According to DFT-HSE06, Tl2Cr2SnS6 in P-31m has a calculated minimum vertical gap between the valence and conduction bands of 1.60 eV and a bandgap calculated with spin–orbit coupling (SOC) of 1.23 eV.
At the GW (G0W0@r²SCAN) level, Bi4La2O9 in C2 shows a calculated minimum vertical gap between the valence and conduction bands of 2.86 eV, a spectral weight of the quasiparticle peak at the VBM of 0.75, a QP renormalization factor Z_CBM of 0.80, a bandgap calculated with spin–orbit coupling (SOC) of 2.69 eV and a calculated minimum vertical band gap in the presence of SOC of 2.80 eV.
According to DFT-HSE06, CoLi5F8 in Cmmm has a calculated minimum vertical gap between the valence and conduction bands of 5.51 eV and a bandgap calculated with spin–orbit coupling (SOC) of 5.44 eV.
According to DFT-HSE06, Cs3RbTl2F6 in C2/m has a calculated minimum vertical gap between the valence and conduction bands of 5.29 eV, a bandgap calculated with spin–orbit coupling (SOC) of 4.95 eV and a calculated minimum vertical band gap in the presence of SOC of 5.13 eV.
According to DFT-HSE06, ErHo2Rb3O6 in C2/m (remark: 4f levels left out) has a calculated minimum vertical gap between the valence and conduction bands of 5.21 eV.
At the DFT-HSE06 level, ScHgTlBr6 in P312 shows a calculated minimum vertical gap between the valence and conduction bands of 2.84 eV, a bandgap calculated with spin–orbit coupling (SOC) of 2.60 eV and a calculated minimum vertical band gap in the presence of SOC of 2.79 eV.
According to DFT-r2SCAN, Ti2Sr5N6 in P-1 has a calculated minimum vertical gap between the valence and conduction bands of 2.16 eV.
According to DFT-HSE06, C18H18Cl2N2 in P21/c has a calculated minimum vertical gap between the valence and conduction bands of 3.54 eV and a bandgap calculated with spin–orbit coupling (SOC) of 3.46 eV.
According to DFT-HSE06, Cd6NiO8 in Fm-3m has a calculated minimum vertical gap between the valence and conduction bands of 1.73 eV and a bandgap calculated with spin–orbit coupling (SOC) of 1.72 eV.
According to DFT-HSE06, Mn2Cl3F in C2/m has a calculated minimum vertical gap between the valence and conduction bands of 4.94 eV.
At the GW (G0W0@r²SCAN) level, Cd2SeS in P3m1 shows a calculated minimum vertical gap between the valence and conduction bands of 2.01 eV, a spectral weight of the quasiparticle peak at the VBM of 0.77, a QP renormalization factor Z_CBM of 0.81, a bandgap calculated with spin–orbit coupling (SOC) of 1.92 eV and a calculated minimum vertical band gap in the presence of SOC of 1.92 eV.
According to DFT-HSE06, Ni2ZnK3F9 in P-3m1 has a calculated minimum vertical gap between the valence and conduction bands of 6.33 eV.
According to GW (G0W0@r²SCAN), corundum-type In2O3 in R-3c has a calculated minimum vertical gap between the valence and conduction bands of 3.04 eV, a spectral weight of the quasiparticle peak at the VBM of 0.76, a QP renormalization factor Z_CBM of 0.83, a bandgap calculated with spin–orbit coupling (SOC) of 2.99 eV and a calculated minimum vertical band gap in the presence of SOC of 3.03 eV. As measured, it has an optical gap of 3.7 eV (corundum (α)). As measured, In2O3 (cubic, Ia-3) has a band gap of 2.8 eV (direct).
At the DFT-HSE06 level, SnNpNa2S4 in P2/m shows a calculated minimum vertical gap between the valence and conduction bands of 1.28 eV.
At the r²SCAN+rVV10 level, HgCsSiTe3 in C2/m shows a calculated minimum vertical gap between the valence and conduction bands of 1.15 eV and a bandgap calculated with spin–orbit coupling (SOC) of 1.04 eV.
At the DFT-HSE06 level, Mn3MgF8 in Pm-3m shows a calculated minimum vertical gap between the valence and conduction bands of 5.49 eV.